{"formula": "PbSiGe2", "sg": "C2/m, No. 12", "xc": "HSE06", "lowest q = 0 optical phonon frequency ν_opt (minus sign if imaginary) [cm^-1]": 35.17}
{"formula": "In3As2Sb", "sg": "Pmn21, No. 31", "xc": "PET-MAD-S 1.6 (machine-learned potential)", "remark": "metallic, and in good metals electrons carry most of the heat; the lattice part leaves out scattering by electrons, so may be too high", "lowest q = 0 optical phonon frequency ν_opt (minus sign if imaginary) [cm^-1]": 35.52, "κ_l,avg (300 K) [W/(m K)]": 10.10, "direction-averaged lattice contribution to the thermal conductivity at 300 K with every element isotopically pure [W/(m K)]": 10.12}
{"formula": "Ni3ZnC", "sg": "Pm-3m, No. 221", "case": "+1.6% (001) biaxial strain, out-of-plane dimension fixed", "xc": "PBEsol", "lowest q = 0 optical phonon frequency ν_opt (minus sign if imaginary) [cm^-1]": 138.6}
{"formula": "CaLaCu", "sg": "Cmcm, No. 63", "case": "lattice parameters set to CaLaNi values", "xc": "r2SCAN", "lowest q = 0 optical phonon frequency ν_opt (minus sign if imaginary) [cm^-1]": 40.11}
{"formula": "Ba2LaTaO6", "sg": "I4/m, No. 87", "xc": "PET-MAD-S 1.6 (machine-learned potential)", "lowest q = 0 optical phonon frequency ν_opt (minus sign if imaginary) [cm^-1]": -45.00}
{"formula": "Cd3GeN", "sg": "Pm-3m, No. 221", "xc": "PBEsol", "lowest q = 0 optical phonon frequency ν_opt (minus sign if imaginary) [cm^-1]": -35.45}
{"formula": "SrCdO2", "sg": "P3121, No. 152", "xc": "r2SCAN", "lowest q = 0 optical phonon frequency ν_opt (minus sign if imaginary) [cm^-1]": 16.02, "orientationally averaged electronic relative permittivity ε_r,∞": 3.949, "n_avg (long-wavelength limit, mean over directions)": 1.987}
{"formula": "strontium aluminum tantalate (Sr2AlTaO6)", "sg": "I4/m, No. 87", "case": "lattice parameters set to Sr2AlBiO6 values", "xc": "PET-MAD-S 1.6 (machine-learned potential)", "remark": "doubtful", "lowest q = 0 optical phonon frequency ν_opt (minus sign if imaginary) [cm^-1]": 67.75}
{"formula": "ordered ZnSe0.25Te0.75", "sg": "R3m, No. 160", "xc": "r2SCAN", "lowest q = 0 optical phonon frequency ν_opt (minus sign if imaginary) [cm^-1]": 36.20}
{"formula": "wurtzite zinc selenide", "case": "+1% uniaxial deformation along [11-20], cell otherwise fixed", "xc": "r2SCAN", "lowest q = 0 optical phonon frequency ν_opt (minus sign if imaginary) [cm^-1]": 55.00, "orientationally averaged electronic relative permittivity ε_r,∞": 6.308, "n_avg (long-wavelength limit, mean over directions)": 2.512, "experiment": "unstrained ZnSe (F-43m): refractive index 2.61 (at 600 nm, CVD material); unstrained ZnSe (cubic, F-43m): electronic permittivity 5.9"}
{"formula": "MoPdNi2Ge2", "sg": "P4mm, No. 99", "case": "uniaxial strain ∥ [001]: -1%", "xc": "SevenNet-l3i5 (machine-learned potential)", "lowest q = 0 optical phonon frequency ν_opt (minus sign if imaginary) [cm^-1]": 80.89}
{"formula": "InAl2", "sg": "I4/mmm, No. 139", "xc": "PBEsol", "lowest q = 0 optical phonon frequency ν_opt (minus sign if imaginary) [cm^-1]": 49.44, "phonon resistivity ρ_ph perpendicular to c at T = 300 K [μΩ cm]": 6.461, "phonon-limited electrical resistivity ρ_c at 300 K [μΩ cm]": 7.565, "electron-phonon coupling strength λ": 0.843, "electronic mean free path at T = 300 K [nm]": 8.844}
{"formula": "In2Al2PSb3", "sg": "R3m, No. 160", "case": "-3% (0001) biaxial strain, out-of-plane dimension fixed", "xc": "PBEsol", "lowest q = 0 optical phonon frequency ν_opt (minus sign if imaginary) [cm^-1]": 22.24}
{"formula": "Ba2AuIn3", "sg": "Cm, No. 8", "xc": "CHGNet 0.3.0 (machine-learned potential)", "lowest q = 0 optical phonon frequency ν_opt (minus sign if imaginary) [cm^-1]": 24.19}
{"formula": "K2HfTeO6", "sg": "Fm-3m, No. 225", "case": "uniaxial strain ∥ [001]: +2.4%", "xc": "r2SCAN", "lowest q = 0 optical phonon frequency ν_opt (minus sign if imaginary) [cm^-1]": 129.8, "orientationally averaged electronic relative permittivity ε_r,∞": 3.881, "n_avg (long-wavelength limit, mean over directions)": 1.970, "optical birefringence (extraordinary minus ordinary)": 0.009}
{"formula": "Ti", "sg": "P6/mmm", "case": "-2.4% uniaxial strain along [1-100]", "xc": "PBEsol", "lowest q = 0 optical phonon frequency ν_opt (minus sign if imaginary) [cm^-1]": 132.9}
{"formula": "MgCd4S2Se3", "sg": "Imm2", "xc": "PBEsol", "lowest q = 0 optical phonon frequency ν_opt (minus sign if imaginary) [cm^-1]": 35.23}
{"formula": "AlB2-type zirconium diboride", "case": "+1% (10-10) biaxial strain, out-of-plane dimension fixed", "xc": "r2SCAN", "lowest q = 0 optical phonon frequency ν_opt (minus sign if imaginary) [cm^-1]": 436.6}
{"formula": "ZrCoPtZn", "sg": "F-43m, No. 216", "xc": "MACE-MPA-0 (machine-learned potential)", "lowest q = 0 optical phonon frequency ν_opt (minus sign if imaginary) [cm^-1]": 136.1}
{"formula": "BaSr2Cd", "sg": "I4/mmm, No. 139", "case": "lattice parameters set to BaSr2Zn values", "xc": "PBEsol", "lowest q = 0 optical phonon frequency ν_opt (minus sign if imaginary) [cm^-1]": 43.44}
{"formula": "SrCaCu2Si2", "sg": "P4mm, No. 99", "xc": "PBEsol", "lowest q = 0 optical phonon frequency ν_opt (minus sign if imaginary) [cm^-1]": 79.49, "phonon resistivity ρ_ph perpendicular to c at T = 300 K [μΩ cm]": 16.91, "phonon-limited electrical resistivity ρ_c at 300 K [μΩ cm]": 101.9, "electron-phonon coupling strength λ": 0.347, "electronic mean free path at T = 300 K [nm]": 7.381}
{"formula": "silicon tetrafluoride (SiF4)", "sg": "I-43m, No. 217", "case": "pressure: 4 GPa", "xc": "PET-OMat-S+D3(BJ) (machine-learned potential)", "lowest q = 0 optical phonon frequency ν_opt (minus sign if imaginary) [cm^-1]": 178.4}
{"formula": "SrInN", "sg": "P4/nmm, No. 129", "xc": "r2SCAN", "lowest q = 0 optical phonon frequency ν_opt (minus sign if imaginary) [cm^-1]": 84.74}
{"formula": "NaInS2", "sg": "R3m", "xc": "PBEsol", "lowest q = 0 optical phonon frequency ν_opt (minus sign if imaginary) [cm^-1]": 107.7, "orientationally averaged electronic relative permittivity ε_r,∞": 5.974, "κ_l,avg (300 K) [W/(m K)]": 2.872, "κ_lat ⊥ c at 300 K [W/(m K)]": 3.433, "c-axis κ_lat at 300 K [W/(m K)]": 1.750, "direction-averaged lattice contribution to the thermal conductivity at 300 K with every element isotopically pure [W/(m K)]": 2.874}
{"formula": "Ta3Te4", "sg": "P63/m, No. 176", "xc": "HSE06", "lowest q = 0 optical phonon frequency ν_opt (minus sign if imaginary) [cm^-1]": 49.60}
{"formula": "Sr2AuO2Br", "sg": "R-3m, No. 166", "xc": "PBEsol", "lowest q = 0 optical phonon frequency ν_opt (minus sign if imaginary) [cm^-1]": 53.70, "orientationally averaged electronic relative permittivity ε_r,∞": 3.984, "n_avg (long-wavelength limit, mean over directions)": 1.996, "optical birefringence (extraordinary minus ordinary)": -0.003}
{"formula": "CuAg2SnTe4", "sg": "I-42m, No. 121", "xc": "SevenNet-l3i5 (machine-learned potential)", "lowest q = 0 optical phonon frequency ν_opt (minus sign if imaginary) [cm^-1]": 29.76}
{"formula": "MgAg2SnSe3Te", "sg": "Cm, No. 8", "xc": "r2SCAN", "lowest q = 0 optical phonon frequency ν_opt (minus sign if imaginary) [cm^-1]": 33.12}
{"formula": "TaN", "sg": "P-62m", "case": "at 2 GPa", "xc": "PBEsol", "lowest q = 0 optical phonon frequency ν_opt (minus sign if imaginary) [cm^-1]": 148.8}
{"formula": "Cd2MnS3", "sg": "P63mc, No. 186", "case": "+1% biaxial strain parallel to (11-20)", "xc": "PBEsol", "remark": "not the ground state", "lowest q = 0 optical phonon frequency ν_opt (minus sign if imaginary) [cm^-1]": 25.43}
{"formula": "Hf3SSe2Te3", "sg": "P3m1", "xc": "r²SCAN+D3(BJ)", "lowest q = 0 optical phonon frequency ν_opt (minus sign if imaginary) [cm^-1]": 17.20}
{"formula": "MgSc2Se4", "sg": "R-3m", "xc": "PET-OMAD-S+D3(BJ) (machine-learned potential)", "lowest q = 0 optical phonon frequency ν_opt (minus sign if imaginary) [cm^-1]": -26.58}